r2SCAN+rVV10 predicts that P3221 SiO2(10-10) on Fm-3m Rh(111) (remark: this method missed its lab check) has a bulk static εzz of the film material (z along the film normal) of 4.51 and a clamped-ion bulk permittivity of the film material in the film thickness direction of 2.43.